Simulation summary

Crystal & Symmetry & Case & Method & Result \\
\hline
PtCu2Zn & P4/mmm & - & r2SCAN+rVV10 & V/N 13 Å^3/atom \\
orthorhombic Bi$_2$MnO$_8$Pt & Cmmm, #65 & - & r²SCAN & mean net atomic charge of Bi from Bader analysis 2.37 e; mean net atomic charge of Mn from Bader analysis 1.93 e; mean net atomic charge of Pt from Bader analysis 1.65 e; mean net atomic charge of O from Bader analysis -1.04 e \\
monoclinic N$_6$ScW$_2$Y & C2/c, #15 & calculated at 600 K & r²SCAN & cubic anharmonic force as a percentage of the harmonic force at classical thermal displacements 19; percent of heat-carrying phonon scattering due to four-phonon processes 8; coherences' conductivity κ$_C$ as a percentage of total lattice thermal conductivity 12 \\
orthorhombic Co$_4$KTe$_4$(012) surface & Amm2, #38 & - & r²SCAN & surface formation energy 0.3 J/m² \\
half-Heusler CoSnTa & F-43m, #216 & - & r²SCAN & formation enthalpy -0.2 eV/atom \\
hexagonal Mo$_2$Se$_6$W & P-6m2, #187 & - & r2SCAN+rVV10 shifted to the HSE06 gap & calculated excess of the optical onset over the energy gap 0.39 eV; direct optical absorption onset E$_{onset}$ at 10 μm⁻¹ 2.00 eV; optical absorption coefficient for vertical transitions at a wavelength of 589 nm 13 per μm; maximum theoretical PV efficiency for a 0.5-micrometer-thick absorber (direct absorption only) 21.0 % \\
orthorhombic Cs$_2$P$_2$Sn & Ibam, #72 & - & r2SCAN+rVV10 & distance to the convex hull 9 meV/atom; cohesive energy 2.95 eV/atom; mass density 4.05 g cm⁻³; formation energy per atom including spin-orbit coupling -0.530 eV/atom \\
monoclinic CaO$_4$W(11-1) surface & P2/c, #13 & O termination above O and O, from the bulk band edges & HSE06 & surface electron affinity 3.5 eV \\
monoclinic Al$_4$As$_8$GaIn$_3$ & Cm, #8 & B$_\text{In}$ defect (site 3 of 3), 1 out of 6 & LDA & calculated largest E$_g$ near the Fermi energy 0.526 eV; calculated energy separation between the highest filled and lowest empty states 0.526 eV \\
triclinic C$_6$H$_5$N$_5$ & P-1, #2 & - & r2SCAN+rVV10 & formation enthalpy 0.1 eV/atom \\
monoclinic MnO$_5$PaRb & Cc, #9 & - & r2SCAN+U shifted to the HSE06 gap & index of refraction at 589 nm for light polarized 9° from the c-axis 2.08; RI at 589 nm (along b) 2.29; refractive index nearly perpendicular to (100) at a wavelength of 589 nm 2.31 \\
Pb2As2Po5 & P-3m1 & - & r2SCAN+rVV10 & −ε′/ε″ (633 nm) 1.6; α$_s$ (opaque sample) 18 %; luminous transmittance of a 10 nm thick film 13 %; spectral width of the hyperbolic regime 0.00 eV; mean imaginary part of the interband dielectric function from 800 to 2500 nm 104 \\